Calculated properties

1. TaAu3Zn2 (space group P4/mmm): r2SCAN+SOC unit-cell volume (6 atoms) 96.67 Å³